Simulation summary

## Fr4S5U (I4)
r2SCAN+rVV10 results
hole effective mass in the ab plane: 6.3 m0
effective hole mass along the crystallographic c axis: 38 m0

## Br9Cs3TlV2 (C2/m)
r2SCAN+U+rVV10 results
effective hole mass m_h parallel to [101]: 13 m0
hole effective mass along a direction 17° from [10−1]: 49 m0

## Gd6O12Te (R-3)
r2SCAN results
hole effective mass in the ab plane: 4.3 m0
effective hole mass along the crystallographic c axis: 11 m0

## CaO7S2 (P-1)
r2SCAN results
hole mass 17° off the a-axis: 16 m0
hole effective mass along a direction 3° from [11−1]: 23 m0

## BaO4OsRb2 (I-4)
r2SCAN results
hole effective mass in the ab plane: 16 m0
effective hole mass along the crystallographic c axis: 18 m0

## Cs3NaCr2Br9 (P-3m1)
r2SCAN+U+rVV10 results
hole effective mass in the ab plane: 2.1 m0
effective hole mass along the crystallographic c axis: 2.9 m0

## Br8CrIn3Tl3 (C2/m)
r2SCAN+U+rVV10 results
hole mass 7° off the c-axis: 0.41 m0
hole effective mass along b: 0.43 m0
hole effective mass at 7° from the normal to the bc plane: 0.89 m0

## AgF4Fr2 (Cmce)
r2SCAN results
hole effective mass along b: 1.0 m0
effective hole mass along the crystallographic c axis: 1.0 m0

## ErLi4Tb3Te8 (R-3m)
r2SCAN+rVV10 results
hole effective mass in the ab plane: 0.98 m0
effective hole mass along the crystallographic c axis: 0.31 m0

## Fe3Ge2O8 (P2_1/c)
r2SCAN+U results
hole mass 14° off the c-axis: 32 m0

## Cs2S5Th2 (Cmce)
r2SCAN+rVV10 results
effective hole mass along the crystallographic c axis: 0.77 m0
hole effective mass along b: 0.81 m0
hole effective mass along a: 48 m0

## Cl4CsLiNa2 (Cmcm)
r2SCAN+rVV10 results
effective hole mass along the crystallographic c axis: 1.8 m0
hole effective mass along b: 4.6 m0
hole effective mass along a: 6.2 m0